Computed values

Al2MoO6 [P42/mnm]
functional: r2SCAN, harmonic
upper bound over lower bound of the lowest forbidden phonon frequency range (DFT-r2SCAN, 1 if there is none): 1
E_ZPE (r2SCAN): 82.9 meV atom⁻¹
harmonic vibrational entropy at 298 K from r2SCAN: 120.6 J/(mol K)

Al7AuCa2 [P4mm]
functional: r²SCAN
energy above the ground-state hull: 0.0 meV atom⁻¹
cohesive energy per atom: 3.67 eV per atom
density of states at the Fermi energy: 0.24 per eV per atom
unenhanced Sommerfeld coefficient γ: 5.6 mJ/(mol K²)
density ρ: 3.78 g/cm³
SOC-corrected formation energy: -0.409 eV per atom

Pt5Pd5Mg2 [C2/m]
functional: r²SCAN
energy above the ground-state hull: 63 meV atom⁻¹
cohesive energy per atom: 4.71 eV per atom
density of states at the Fermi energy: 0.97 per eV per atom
unenhanced Sommerfeld coefficient γ: 27.4 mJ/(mol K²)
density ρ: 14.22 g/cm³
SOC-corrected formation energy: -0.342 eV per atom

SmKSe2 [R-3m]
functional: r2SCAN+rVV10
constant-volume heat capacity at 50 K: 41.2 J/(mol K)
constant-volume heat capacity at 100 K: 76.8 J/(mol K)
constant-volume heat capacity at 200 K: 93.2 J/(mol K)
constant-volume heat capacity at 298 K: 96.8 J/(mol K)
constant-volume heat capacity at 600 K: 98.8 J/(mol K)
constant-volume heat capacity at 1000 K: 99.6 J/(mol K)

La4PSe2S [P2/m]
functional: r2SCAN+rVV10
energy above the ground-state hull: 1 meV atom⁻¹
cohesive energy per atom: 5.87 eV per atom
density of states at the Fermi energy: 0.46 per eV per atom
unenhanced Sommerfeld coefficient γ: 8.64 mJ/(mol K²)
density ρ: 5.91 g/cm³

L12 Co3Ti [Pm-3m]
functional: PBEsol+DMFT
Sommerfeld constant: 25.100 mJ/(mol K²)

Ba2NCl [R-3m]
functional: PBEsol
entropy S at T = 298.15 K: 162.48 J/(mol K)

CuNiLaNaAs2 [P-6m2], biaxially strained by -1.6% in the (0001) plane
functional: PBEsol+DMFT
Sommerfeld constant: 4.728 mJ/(mol K²)